Calculations on amorphous molybdenum-silicon (80 at.% Mo and 20 at.% Si) with r²SCAN (remark: a learned potential made the glass) yield a DC electrical resistivity at room temperature in the Kubo–Greenwood formalism of 137 μΩ cm.